Simulation summary

[r2SCAN+rVV10] C18H20N4NiO6 (P-1): formation energy from the elements = -0.36 eV atom⁻¹
[HSE06] W3V (Immm) (remark: doubtful: it includes the strain energy of another functional's geometry): formation energy from the elements = -0.09 eV atom⁻¹
[LDA] PtZrGe2 (P4/nmm): formation energy from the elements = -0.72 eV atom⁻¹
[GAM] Al4PAs2Sb (P-42m): formation energy from the elements = 0.22 eV atom⁻¹
[HSE06] Ga2InZr (I-4m2): formation energy from the elements = -0.46 eV atom⁻¹
[PET-OMAD-S (machine-learned potential)] Hf2TeSe (Imma) (remark: doubtful: it includes the strain energy of another functional's geometry): formation energy from the elements = -0.97 eV atom⁻¹
[HSE06] MnHg2PN4 (Fmm2): formation energy from the elements = 0.26 eV atom⁻¹
[MACE-MPA-0 (machine-learned potential)] LaPtSb (I41md): formation energy from the elements = -1.16 eV atom⁻¹
[r2SCAN] Li2ErTmS4 (P2/m): formation energy from the elements = -2.14 eV atom⁻¹
[r2SCAN0] MnBr2 (manganese dibromide) (P-3m1): formation energy from the elements = -1.50 eV atom⁻¹; vs lab value: formation enthalpy = -379.4 kJ/mol, or -1.311 eV/atom (298 K)
[r2SCAN+rVV10] Au4Sr3Sb4 (Immm): formation energy from the elements = -0.73 eV atom⁻¹
[r2SCAN] ScW2B6 (R-3m): formation energy from the elements = -0.59 eV atom⁻¹
[HSE06] Bi4Mg4CaBa (Cmme): formation energy from the elements = -0.63 eV atom⁻¹
[r2SCAN] TlCuSeO5H (P21/m): formation energy from the elements = -0.86 eV atom⁻¹
[r2SCAN] Z phase (CrNbN): formation energy from the elements = -0.81 eV atom⁻¹
[r2SCAN] AlTaTiC (P-6m2): formation energy from the elements = -0.73 eV atom⁻¹
[LDA] PbAg2Te3 (Imm2): formation energy from the elements = -0.01 eV atom⁻¹
[HSE06] Al2Si2O7 (P21/c): formation energy from the elements = -2.99 eV atom⁻¹; vs lab value: Al2Si2O7 (metakaolinite): formation enthalpy = -792.7 kcal/mol, or -3.125 eV/atom (298 K)
[AM05] BaSrCa2Te8 (P422) (remark: doubtful: it includes the strain energy of another functional's geometry): formation energy from the elements = -1.09 eV atom⁻¹
[LDA] spinel cadmium thiochromite: formation energy from the elements = -0.66 eV atom⁻¹
[HSE06] Hg6S5Se (P31m) (remark: doubtful: it includes the strain energy of another functional's geometry): formation energy from the elements = -0.23 eV atom⁻¹
[PBEsol] BaKAs (P-62m): formation energy from the elements = -0.73 eV atom⁻¹
[r2SCAN] W2Hf3ScC6 (P3m1): formation energy from the elements = -0.70 eV atom⁻¹
[HSE06] MgSnO3 (magnesium metastannate) (Pnma): formation energy from the elements = -2.06 eV atom⁻¹